Task: estimate the r²SCAN+rVV10 result for a-Ga$_{0.4}$Sn$_{0.33}$In$_{0.27}$O$_{1.66}$ (remark: a learned potential made the glass).
Answer: harmonic heat capacity (100 K) 0.172 J/(g K), harmonic heat capacity (150 K) 0.255 J/(g K), harmonic heat capacity (200 K) 0.320 J/(g K), harmonic heat capacity (250 K) 0.368 J/(g K), harmonic heat capacity (300 K) 0.404 J/(g K) and harmonic heat capacity (400 K) 0.450 J/(g K)

Q: What does DFT-r2SCAN give for Fe$_{0.51}$Co$_{0.23}$B$_{0.26}$ amorphous alloy (remark: a learned potential made the glass)?
A: The harmonic heat capacity (100 K) is 0.225 J/(g K), the harmonic heat capacity (150 K) is 0.329 J/(g K), the harmonic heat capacity (200 K) is 0.394 J/(g K), the harmonic heat capacity (250 K) is 0.436 J/(g K), the harmonic heat capacity (300 K) is 0.465 J/(g K) and the harmonic heat capacity (400 K) is 0.499 J/(g K).

Task: estimate the r²SCAN+rVV10 result for amorphous Si73N27 at 2.443 g/cm³ (remark: a learned potential made the glass).
Answer: harmonic heat capacity (500 K) 0.884 J/(g K) and harmonic heat capacity (600 K) 0.922 J/(g K)

Task: estimate the DFT-r2SCAN result for Co$_{0.65}$Si$_{0.1}$B$_{0.25}$ amorphous alloy (remark: a learned potential made the glass).
Answer: harmonic heat capacity (500 K) 0.529 J/(g K) and harmonic heat capacity (600 K) 0.540 J/(g K)

Q: What does r²SCAN+rVV10 give for a-Y$_{0.71}$Si$_{0.29}$O$_{1.645}$ (remark: a learned potential made the glass)?
A: The harmonic heat capacity (100 K) is 0.206 J/(g K), the harmonic heat capacity (150 K) is 0.312 J/(g K), the harmonic heat capacity (200 K) is 0.392 J/(g K), the harmonic heat capacity (250 K) is 0.451 J/(g K), the harmonic heat capacity (300 K) is 0.496 J/(g K) and the harmonic heat capacity (400 K) is 0.555 J/(g K).

Task: estimate the r²SCAN+rVV10 result for a-Si$_{0.5}$B$_{0.45}$K$_{0.05}$O$_{1.7}$ (remark: a learned potential made the glass; the cells have voids).
Answer: harmonic heat capacity (500 K) 1.05 J/(g K) and harmonic heat capacity (600 K) 1.13 J/(g K)

Q: What does r²SCAN+rVV10 give for a-Si–C (56 at.% Si and 44 at.% C, density 2.342 g/cm³) (remark: a learned potential made the glass)?
A: The harmonic heat capacity (100 K) is 0.203 J/(g K), the harmonic heat capacity (150 K) is 0.381 J/(g K), the harmonic heat capacity (200 K) is 0.538 J/(g K), the harmonic heat capacity (250 K) is 0.667 J/(g K), the harmonic heat capacity (300 K) is 0.768 J/(g K) and the harmonic heat capacity (400 K) is 0.907 J/(g K).

Task: estimate the r²SCAN+rVV10 result for a-Si$_{0.37}$Te$_{0.4}$Se$_{0.23}$ (remark: a learned potential made the glass).
Answer: harmonic heat capacity (100 K) 0.189 J/(g K), harmonic heat capacity (150 K) 0.230 J/(g K), harmonic heat capacity (200 K) 0.256 J/(g K), harmonic heat capacity (250 K) 0.273 J/(g K), harmonic heat capacity (300 K) 0.283 J/(g K) and harmonic heat capacity (400 K) 0.295 J/(g K)

Task: estimate the r²SCAN+rVV10 result for amorphous Si62B38 oxide (remark: a learned potential made the glass).
Answer: harmonic heat capacity (100 K) 0.289 J/(g K), harmonic heat capacity (150 K) 0.438 J/(g K), harmonic heat capacity (200 K) 0.567 J/(g K), harmonic heat capacity (250 K) 0.679 J/(g K), harmonic heat capacity (300 K) 0.777 J/(g K) and harmonic heat capacity (400 K) 0.931 J/(g K)

Q: What does r²SCAN+rVV10 give for a-Zn$_{0.42}$Zr$_{0.3}$In$_{0.28}$O$_{1.44}$ (remark: a learned potential made the glass)?
A: The harmonic heat capacity (500 K) is 0.504 J/(g K) and the harmonic heat capacity (600 K) is 0.518 J/(g K).

Task: estimate the r²SCAN+rVV10 result for a-Sn$_{0.06}$Ge$_{0.28}$Te$_{0.45}$Se$_{0.21}$ (remark: a learned potential made the glass).
Answer: harmonic heat capacity (500 K) 0.243 J/(g K) and harmonic heat capacity (600 K) 0.244 J/(g K)

Q: What does r²SCAN+rVV10 give for a-Si$_{0.44}$Ta$_{0.32}$Zr$_{0.24}$O$_{2.16}$ (remark: a learned potential made the glass)?
A: The harmonic heat capacity (100 K) is 0.169 J/(g K), the harmonic heat capacity (150 K) is 0.255 J/(g K), the harmonic heat capacity (200 K) is 0.324 J/(g K), the harmonic heat capacity (250 K) is 0.379 J/(g K), the harmonic heat capacity (300 K) is 0.422 J/(g K) and the harmonic heat capacity (400 K) is 0.484 J/(g K).

Q: What does r²SCAN+rVV10 give for a-Al$_{0.35}$Ti$_{0.07}$Te$_{0.58}$O$_{1.825}$ (remark: a learned potential made the glass)?
A: The harmonic heat capacity (500 K) is 0.532 J/(g K) and the harmonic heat capacity (600 K) is 0.552 J/(g K).

Task: estimate the r²SCAN+rVV10 result for a-SiMgYBO$_{x}$N$_{y}$ (Si:Mg:Y:B = 62:17:11:10, O:N = 80:20) (remark: a learned potential made the glass).
Answer: harmonic heat capacity (500 K) 0.898 J/(g K) and harmonic heat capacity (600 K) 0.954 J/(g K)

Q: What does r²SCAN+rVV10 give for a-SiSrO$_{x}$N$_{y}$ (Si:Sr = 81:19, O:N = 62:38) (remark: a learned potential made the glass)?
A: The harmonic heat capacity (500 K) is 0.803 J/(g K) and the harmonic heat capacity (600 K) is 0.853 J/(g K).

Task: estimate the r²SCAN+rVV10 result for a-Si$_{0.69}$Ba$_{0.25}$Al$_{0.06}$O$_{1.72}$ (remark: a learned potential made the glass).
Answer: harmonic heat capacity (100 K) 0.228 J/(g K), harmonic heat capacity (150 K) 0.327 J/(g K), harmonic heat capacity (200 K) 0.407 J/(g K), harmonic heat capacity (250 K) 0.473 J/(g K), harmonic heat capacity (300 K) 0.528 J/(g K) and harmonic heat capacity (400 K) 0.611 J/(g K)

Task: estimate the r²SCAN+rVV10 result for a-Si$_{0.34}$Se$_{0.66}$ (remark: a learned potential made the glass).
Answer: harmonic heat capacity (100 K) 0.224 J/(g K), harmonic heat capacity (150 K) 0.281 J/(g K), harmonic heat capacity (200 K) 0.318 J/(g K), harmonic heat capacity (250 K) 0.342 J/(g K), harmonic heat capacity (300 K) 0.358 J/(g K) and harmonic heat capacity (400 K) 0.376 J/(g K)

Q: What does r²SCAN+rVV10 give for a-Si$_{0.73}$Al$_{0.22}$Ca$_{0.05}$O$_{1.84}$ (remark: a learned potential made the glass)?
A: The harmonic heat capacity (100 K) is 0.265 J/(g K), the harmonic heat capacity (150 K) is 0.419 J/(g K), the harmonic heat capacity (200 K) is 0.548 J/(g K), the harmonic heat capacity (250 K) is 0.655 J/(g K), the harmonic heat capacity (300 K) is 0.745 J/(g K) and the harmonic heat capacity (400 K) is 0.880 J/(g K).

Q: What does DFT-r2SCAN give for Ni$_{0.66}$Si$_{0.34}$ amorphous alloy (remark: a learned potential made the glass)?
A: The harmonic heat capacity (500 K) is 0.494 J/(g K) and the harmonic heat capacity (600 K) is 0.501 J/(g K).

Task: estimate the r²SCAN+rVV10 result for a-Si$_{0.73}$Al$_{0.17}$Ge$_{0.1}$O$_{1.915}$ (remark: a learned potential made the glass; the cells have voids).
Answer: harmonic heat capacity (500 K) 0.918 J/(g K) and harmonic heat capacity (600 K) 0.977 J/(g K)

Task: estimate the r²SCAN+rVV10 result for a-As$_{0.48}$Te$_{0.52}$ (remark: a learned potential made the glass).
Answer: harmonic heat capacity (500 K) 0.241 J/(g K) and harmonic heat capacity (600 K) 0.242 J/(g K)

Task: estimate the DFT-r2SCAN result for Fe$_{0.71}$Hf$_{0.14}$Co$_{0.09}$Si$_{0.06}$ amorphous alloy (remark: a learned potential made the glass).
Answer: harmonic heat capacity (500 K) 0.336 J/(g K) and harmonic heat capacity (600 K) 0.339 J/(g K)

Task: estimate the r²SCAN+rVV10 result for a-Ge$_{0.32}$Sb$_{0.33}$S$_{0.35}$ (remark: a learned potential made the glass).
Answer: harmonic heat capacity (100 K) 0.215 J/(g K), harmonic heat capacity (150 K) 0.263 J/(g K), harmonic heat capacity (200 K) 0.289 J/(g K), harmonic heat capacity (250 K) 0.303 J/(g K), harmonic heat capacity (300 K) 0.312 J/(g K) and harmonic heat capacity (400 K) 0.321 J/(g K)

Task: estimate the r²SCAN+rVV10 result for a-Sb$_{0.56}$Se$_{0.44}$ (remark: a learned potential made the glass).
Answer: harmonic heat capacity (100 K) 0.191 J/(g K), harmonic heat capacity (150 K) 0.216 J/(g K), harmonic heat capacity (200 K) 0.227 J/(g K), harmonic heat capacity (250 K) 0.232 J/(g K), harmonic heat capacity (300 K) 0.235 J/(g K) and harmonic heat capacity (400 K) 0.238 J/(g K)